Simulation summary

- Pt5Zn3 intermetallic (space group Cmmm, No. 65), uniaxial strain ε = +1% along [001]: r2SCAN meta-GGA largest Pt–ligand distance in the first coordination shell 2.840 Å, mean transverse normal strain -0.391 %
- PtS2Cl6 (space group P-1, No. 2), external pressure of 4 GPa: r2SCAN+D3(BJ) largest Pt–ligand distance in the first coordination shell 2.296 Å, relative volume change -14.64 %
- platinum palladium germanide PtPdGe2 (space group Pmn2_1, No. 31), (001) in-plane biaxial strain of -0.75%: r2SCAN meta-GGA largest Pt–ligand distance in the first coordination shell 3.011 Å, relative change in the (001) interplanar spacing 0.799 %